Calculated properties

Task: estimate the HSE12s result for NiWSb₂ in P6₃/mmc.
Answer: bulk modulus K 149 GPa